First-principles data

GFN1-xTB (tight binding) gives NbMoSe4 in Cmm2 (remark: doubtful: it relaxed to a cell whose proportions differ from the given one's by over 8%) a unit cell volume of 223.9 Å³ and a number of atoms in the cell of 12.
PBEsol gives Ca2Pd2TeSeO12 in C2 a volume of the conventional unit cell (36 atoms) of 448.6 Å³.
vdW-DF-C09 predicts that Bi2SiN2O2 in P-3m1 has a conventional cell volume of 120.3 Å³, a number of atoms in the cell of 7 and a volume per atom of 17.18 Å³.
rVV10 gives In2HfSe3 in P21/m a unit cell volume (Z = 2) of 340.3 Å³.
r²SCAN predicts that ScHfIr2 in I4/mmm has a unit-cell volume of 135.8 Å³ and a number of formula units Z of 2.
rVV10 gives ZrICl in C2/m a unit cell volume of 329.1 Å³, a number of formula units Z of 4 and a volume per atom of 27.42 Å³.
r²SCAN predicts that Co2Al9 in P21/c has a unit-cell volume of 323.2 Å³, a number of atoms in the cell of 22 and a volume per atom of 14.69 Å³.
PET-OMAD-S (machine-learned potential) predicts that Li5Cl4Br in I4/mmm has a cell volume of 340.6 Å³ and a number of formula units Z of 2.
rVV10 predicts that As3P in P-1 has a unit cell volume of 189.3 Å³ and a number of atoms in the cell of 8.
PBEsol gives ZrTiIr4 in F-43m a cell volume V (24 atoms) of 385.6 Å³.
WC gives AuNiB in Pmn21 a volume of the unit cell of 70.98 Å³, a number of atoms in the cell of 6 and a volume per atom of 11.83 Å³.
r²SCAN predicts that Zr3GaC2Bi in P3m1 has a unit-cell volume (7 atoms) of 124.2 Å³.